## FeNi2Pd8 in C2/m
r2SCAN results
net magnetic moment per formula unit: 7.9 μB

## F6HgK2Rb in P21/c
r2SCAN results
net magnetic moment per formula unit: 0.00 μB

## AlInO4Si in P63
r2SCAN+rVV10 results
net magnetic moment per formula unit: 0.00 μB

## LaCoCd5 in P4/mmm
PBEsol results
remark: another spin order may be lower
net magnetic moment per formula unit: 1.29 μB

## La2O7Pu2 in Fd-3m
r2SCAN+U results
net magnetic moment per formula unit: 8.00 μB

## LiLuOS in P4/nmm
r2SCAN+rVV10 results
net magnetic moment per formula unit: 0.00 μB

## GeMnPr in P4/nmm
r2SCAN results
remark: other calculations of this phase find no net moment
net magnetic moment per formula unit: 7.32 μB

## Mg6N7Ti8 in R-3m
r2SCAN results
net magnetic moment per formula unit: 0.00 μB

## BaMg4Si2 in Cmmm
r2SCAN+rVV10 results
net magnetic moment per formula unit: 0.00 μB

## Al2Cu7O10 in C2/m
r2SCANh results
net magnetic moment per formula unit: 1.00 μB

## Rb2NiO3 in Cmcm
r2SCAN results
net magnetic moment per formula unit: 0.00 μB

## O8Ta2VZn2 in C2/c
r2SCAN+rVV10 results
net magnetic moment per formula unit: 0.00 μB

## Fe2SeTe in P-6m2
WC results
remark: another spin order may be lower
net magnetic moment per formula unit: 4.34 μB

## tetragonal cerium niobate
HSE06 results
net magnetic moment per formula unit: 1.00 μB

## AlBiMn4Pd2 in Cm
PBEsol results
remark: not the ground state
net magnetic moment per formula unit: 13.68 μB

## FeSi-type ruthenium monosilicide
r2SCAN0 results
net magnetic moment per formula unit: 0.00 μB

## KNdTe4 in P4/nbm
r2SCAN+rVV10 results
remark: 4f moments left out
net magnetic moment per formula unit: 0.00 μB

## Ba7CaFe4Mn4O24 in R3m
r2SCAN results
net magnetic moment per formula unit: 22.0 μB

## AcAl2Mg2 in I4/mmm
PBEsol results
net magnetic moment per formula unit: 0.00 μB

## CuO7P2Zn in P-1
r2SCAN results
net magnetic moment per formula unit: 0.00 μB

## CsO6VW in Ima2
HSE06 results
net magnetic moment per formula unit: 0.00 μB

## LaAlNpO6 in P-31c
r2SCAN+U results
net magnetic moment per formula unit: 1.00 μB

## KMnIrO6 in P312
r2SCAN results
net magnetic moment per formula unit: 0.00 μB

## Co4Cu4Ru in I4/mmm
PBEsol results
remark: another spin order may be lower
net magnetic moment per formula unit: 7.78 μB